Computed values

Q: What does r²SCAN+U give for CaMnP₂O₇ (P1̄) (absolute temperature 600 K)?
A: The frequency at 50% cumulative lattice thermal conductivity is 74 cm⁻¹ and the frequency at 90% cumulative lattice thermal conductivity is 549 cm⁻¹.